At the r2SCAN level, scheelite LuNbO4 (space group I41/a) shows a volume of the unit cell of 285.1 Å³ and a number of atoms in the cell of 24.

At the r²SCAN+rVV10 level, HfAg (space group P4/nmm, no. 129) shows a volume of the unit cell (Z = 2) of 76.20 Å³.

At the r2SCAN level, LiAg2VO4 (space group I-42m, no. 121) shows a volume of the unit cell of 210.6 Å³ and a number of formula units Z of 2.

According to PBEsol, Pb4MgS5 (space group R-3m) has a volume of the unit cell (hexagonal axes, Z = 3) of 721.7 Å³.